Crystal & Symmetry & Theory & Result \\
\hline
CaLa2Si2 & P4/mbm & r2SCAN & shortest Si–Si distance 2.42 Å; Ca–Si nearest-neighbor distance 3.17 Å; La–Si nearest-neighbor distance 3.24 Å \\
monoclinic Y3Cu2Ag4 & C2/m, No. 12 & r2SCAN & Cu–Ag nearest-neighbor distance 2.57 Å; Y–Cu nearest-neighbor distance 3.03 Å \\
trigonal Li3AmP2 & P-3m1, No. 164 & r2SCAN & Li–P nearest-neighbor distance 2.50 Å; shortest Li–Li distance 2.59 Å; Am–P nearest-neighbor distance 2.94 Å \\
tetragonal U5Re3C8 & P4/mbm, No. 127 & r2SCAN & Re–C nearest-neighbor distance 2.03 Å; U–C nearest-neighbor distance 2.43 Å \\
triclinic Ba2Co2Ge2N & P-1, No. 2 & r2SCAN & Co–N nearest-neighbor distance 1.73 Å; Co–Ge nearest-neighbor distance 2.34 Å; Ba–N nearest-neighbor distance 2.81 Å \\
hexagonal PaPtCu & P63/mmc, No. 194 & r2SCAN & Pt–Cu nearest-neighbor distance 2.57 Å; Pa–Cu nearest-neighbor distance 3.02 Å \\
tetragonal La2IrPdC & P4/mmm, No. 123 & r2SCAN & Ir–C nearest-neighbor distance 1.92 Å; La–C nearest-neighbor distance 2.67 Å; La–Pd nearest-neighbor distance 3.29 Å \\
tetragonal Zr8NiCu3 & P4/mmm, No. 123 & r2SCAN & Zr–Ni nearest-neighbor distance 2.79 Å; Zr–Cu nearest-neighbor distance 2.85 Å \\
triclinic C15H11NOS2 & P-1, No. 2 & r2SCAN+rVV10 & C–H nearest-neighbor distance 1.08 Å; C–O nearest-neighbor distance 1.22 Å; C–N nearest-neighbor distance 1.30 Å; shortest C–C distance 1.38 Å; C–S nearest-neighbor distance 1.72 Å \\
monoclinic Gd4Ni11In20 & C2/m, No. 12 & r2SCAN & shortest Ni–Ni distance 2.59 Å; Ni–In nearest-neighbor distance 2.61 Å; Gd–Ni nearest-neighbor distance 3.12 Å; Gd–In nearest-neighbor distance 3.14 Å \\
monoclinic K2Hg2Te2Se & C2/m, No. 12 & r2SCAN+rVV10 & Hg–Se nearest-neighbor distance 2.63 Å; Hg–Te nearest-neighbor distance 2.82 Å; K–Se nearest-neighbor distance 3.20 Å \\
orthorhombic Au4Zn2In & Cmcm, No. 63 & r2SCAN & Au–Zn nearest-neighbor distance 2.60 Å; Au–In nearest-neighbor distance 2.66 Å \\
orthorhombic LiLa2PuS5 & Cmc21, No. 36 & r2SCAN & Li–S nearest-neighbor distance 2.35 Å; Pu–S nearest-neighbor distance 2.68 Å; La–S nearest-neighbor distance 2.92 Å \\
hexagonal Cr4AlC2P & P-6m2, No. 187 & r2SCAN & Cr–C nearest-neighbor distance 1.99 Å; Cr–P nearest-neighbor distance 2.39 Å; Cr–Al nearest-neighbor distance 2.70 Å \\
PbF4 & I4/mmm & r2SCAN+rVV10 & Pb–F nearest-neighbor distance 1.97 Å \\
hexagonal MgIn2P2 & P63/mmc, No. 194 & r2SCAN & In–P nearest-neighbor distance 2.60 Å; Mg–P nearest-neighbor distance 2.77 Å \\